Formula & Theory & Angle of contact [deg] & Interfacial distance [Å] \\
\hline
TiN(001)/rock salt-type TaN(001) stack & r2SCAN+rVV10 & 97.6 & 2.18 \\